Computed values

compound; space group; system; method; result
orthorhombic Cd4Se3S; Pmn2_1; -; r2SCAN+rVV10; lattice thermal conductivity in its best direction at 300 K by the Boltzmann equation in r2SCAN 4.96 W/(m K)
TlCuHfS3; P21/m; temperature: 300; r²SCAN; "lattice thermal conductivity in its best direction at 300 K by the Boltzmann equation in r2SCAN 1.89 W/(m K); mean lattice thermal conductivity with one isotope of each element at 300 K by the Boltzmann equation in r2SCAN 1.15 W/(m K); share of the heat-carrying phonons' scattering that is by four-phonon collisions at 300 K by the Boltzmann equation in r2SCAN 20.0 %; free path beyond which half of the heat is carried at 300 K by the Boltzmann equation in r2SCAN 8.1 nm; lattice thermal conductivity along a at 300 K by the Boltzmann equation in r2SCAN 0.65 W/(m K); lattice thermal conductivity along b at 300 K by the Boltzmann equation in r2SCAN 1.89 W/(m K)"
tetragonal Mg2AlSbN4; I-4; temperature: 300; r²SCAN; "lattice thermal conductivity in its best direction at 300 K by the Boltzmann equation in r2SCAN 56.26 W/(m K); mean lattice thermal conductivity with one isotope of each element at 300 K by the Boltzmann equation in r2SCAN 56.84 W/(m K); share of the heat-carrying phonons' scattering that is by four-phonon collisions at 300 K by the Boltzmann equation in r2SCAN 1.8 %; free path beyond which half of the heat is carried at 300 K by the Boltzmann equation in r2SCAN 203.6 nm; lattice thermal conductivity along a at 300 K by the Boltzmann equation in r2SCAN 53.02 W/(m K); lattice thermal conductivity along b at 300 K by the Boltzmann equation in r2SCAN 53.02 W/(m K)"
PbBiTeI3; P-4m2; temperature: 300; r2SCAN+rVV10; "lattice thermal conductivity in its best direction at 300 K by the Boltzmann equation in r2SCAN 0.50 W/(m K); mean lattice thermal conductivity with one isotope of each element at 300 K by the Boltzmann equation in r2SCAN 0.49 W/(m K); share of the heat-carrying phonons' scattering that is by four-phonon collisions at 300 K by the Boltzmann equation in r2SCAN 11.0 %; free path beyond which half of the heat is carried at 300 K by the Boltzmann equation in r2SCAN 34.5 nm; lattice thermal conductivity along a at 300 K by the Boltzmann equation in r2SCAN 0.50 W/(m K); lattice thermal conductivity along b at 300 K by the Boltzmann equation in r2SCAN 0.50 W/(m K)"
ilmenite-type sodium bismuthate; -; -; r²SCAN; lattice thermal conductivity in its best direction at 300 K by the Boltzmann equation in r2SCAN 6.50 W/(m K)
tetragonal Zn2GeON2; I-4m2; temperature: 300, grain: 20; r²SCAN; "lattice thermal conductivity in its best direction at 300 K by the Boltzmann equation in r2SCAN 56.49 W/(m K); mean lattice thermal conductivity with one isotope of each element at 300 K by the Boltzmann equation in r2SCAN 57.67 W/(m K); share of the heat-carrying phonons' scattering that is by four-phonon collisions at 300 K by the Boltzmann equation in r2SCAN 6.6 %; free path beyond which half of the heat is carried at 300 K by the Boltzmann equation in r2SCAN 251.9 nm; lattice thermal conductivity along a at 300 K by the Boltzmann equation in r2SCAN 56.49 W/(m K); lattice thermal conductivity along b at 300 K by the Boltzmann equation in r2SCAN 56.49 W/(m K)"
orthorhombic tungsten trioxide (WO3); Pnma; temperature: 300; r2SCAN+rVV10; "lattice thermal conductivity in its best direction at 300 K by the Boltzmann equation in r2SCAN 16.30 W/(m K); mean lattice thermal conductivity with one isotope of each element at 300 K by the Boltzmann equation in r2SCAN 10.90 W/(m K); share of the heat-carrying phonons' scattering that is by four-phonon collisions at 300 K by the Boltzmann equation in r2SCAN 11.0 %; free path beyond which half of the heat is carried at 300 K by the Boltzmann equation in r2SCAN 18.2 nm; lattice thermal conductivity along a at 300 K by the Boltzmann equation in r2SCAN 16.30 W/(m K); lattice thermal conductivity along b at 300 K by the Boltzmann equation in r2SCAN 2.50 W/(m K)"
tetragonal NaInTe2; I-42d; temperature: 300; r²SCAN; "lattice thermal conductivity in its best direction at 300 K by the Boltzmann equation in r2SCAN 0.74 W/(m K); mean lattice thermal conductivity with one isotope of each element at 300 K by the Boltzmann equation in r2SCAN 0.73 W/(m K); share of the heat-carrying phonons' scattering that is by four-phonon collisions in r2SCAN at 300 K 27 %; free path beyond which half of the heat is carried at 300 K by the Boltzmann equation in r2SCAN 7.6 nm; lattice thermal conductivity along a at 300 K by the Boltzmann equation in r2SCAN 0.74 W/(m K); lattice thermal conductivity along b at 300 K by the Boltzmann equation in r2SCAN 0.74 W/(m K)"